DFT results

Compound & Space group & Theory & Result \\
\hline
Cr$_5$Al$_2$C$_3$ & R-3m, rhombohedral & r2SCAN & unit cell volume (hexagonal axes, Z = 3) 325.2 Å³ \\
ordered CdTe$_{0.5}$Se$_{0.5}$ & P-4m2, tetragonal & PBEsol & cell volume (4 atoms) 124.8 Å³ \\
moganite-type aluminium orthophosphate & P2/c, monoclinic & r2SCAN & cell volume (Z = 6) 463.3 Å³ \\
TiNiAl$_5$ & Cm, monoclinic & EAM (force field) & cell volume (14 atoms) 225.1 Å³; volume per atom 16.08 Å³ \\
Cs$_2$TeO$_4$ (caesium tellurate) & Pnma, orthorhombic & r2SCAN+rVV10 & unit cell volume (Z = 4) 641.8 Å³ \\
ScAlO$_3$ (scandium orthoaluminate) & R3c, rhombohedral & vdW-DF3-opt2 & unit cell volume (hexagonal axes, Z = 6) 296.5 Å³ \\
M'-YTaO4 & P2/c & HSE06 & unit cell volume 147.1 Å³; number of atoms in the cell 12 \\
Na$_2$Hf$_3$Te$_6$ & C2/m, monoclinic & r2SCAN+rVV10 & cell volume V 641.5 Å³; number of atoms in the cell 22 \\
Al$_7$NSb$_6$ & I-4m2, tetragonal & PET-OMat-S (machine-learned potential) & unit cell volume (28 atoms) 733.3 Å³ \\
L21 GdAg$_2$In & - & r2SCAN & volume of the conventional unit cell (Z = 4) 342.2 Å³ \\
KAlH4P4O14 & P-1 & r2SCAN+rVV10 & cell volume V 260.9 Å³; number of atoms in the cell 24; volume per atom 10.87 Å³ \\
LaIn$_2$BiTe$_3$S & Pm, monoclinic & PBEsol & volume of the unit cell 258.7 Å³; number of formula units Z 1; volume per atom 32.34 Å³ \\